When Sn₅Sb₅O₁₇F₃ (P1) is calculated with HSE06+D3, the volume of the unit cell is 390.6 Å³ and the number of formula units Z is 1.
When ZrGeSeTe₃ (Cmc2₁) is calculated with HSE06+D3, the volume of the unit cell is 702.3 Å³, the number of formula units Z is 4 and the volume per atom is 29.26 Å³.
We ran r²SCAN on ZnGa₂TiO₆ (Cm) and found that its volume of the unit cell (Z = 16) is 1707 Å³ and its volume per atom is 10.67 Å³.
When GaAl (P4/mmm) is calculated with r²SCAN, the volume of the unit cell is 33.06 Å³, the number of formula units Z is 1 and the volume per atom is 16.53 Å³.
When Ba₃Cu₂Ag₄ (C2/m) is calculated with r²SCAN, the volume of the unit cell (Z = 2) is 506.2 Å³.
When In₂NP (Pmn2₁) is calculated with r²SCAN, the volume of the unit cell is 160.7 Å³, the number of formula units Z is 2 and the volume per atom is 20.08 Å³.
We ran MACE-MPA-0 (machine-learned potential) on BaMgAgBi (F4̄3m) and found that its volume of the unit cell (Z = 4) is 483.7 Å³ and its volume per atom is 30.23 Å³.
When PdO₂F₅ (P1) is calculated with rev-vdW-DF2, the volume of the unit cell (Z = 1) is 100.9 Å³ and the volume per atom is 12.61 Å³.
We ran PBEsol+D3 on In₂GaSb₃ (Imm2) and found that its volume of the unit cell (Z = 2) is 389.0 Å³ and its volume per atom is 32.42 Å³.
We ran r²SCAN on Li₂₄FeNb₇O₂₈ (P1) and found that its volume of the unit cell is 587.4 Å³ and its number of formula units Z is 1.
When LaPdP (F-43m) is calculated with rSCAN, the volume of the unit cell is 275.9 Å³ and the number of formula units Z is 4.
We ran PBEsol on BaPbTi₂O₆ (Amm2) and found that its volume of the unit cell is 250.2 Å³ and its number of formula units Z is 2.
We ran PBEsol on BaAg₅ (P6/mmm) and found that its volume of the unit cell (6 atoms) is 130.0 Å³.
We ran r²SCAN on Be₂AlB₂ (P3̄m1) and found that its volume of the unit cell (5 atoms) is 46.90 Å³.
We ran r²SCAN+rVV10 on NiGe2 (Pnnm) and found that its volume of the unit cell is 90.94 Å³, its number of atoms in the cell is 6 and its volume per atom is 15.16 Å³.
We ran PBE on Hg₂GeO₄ (Fddd) and found that its volume of the unit cell is 917.3 Å³ and its number of atoms in the cell is 56.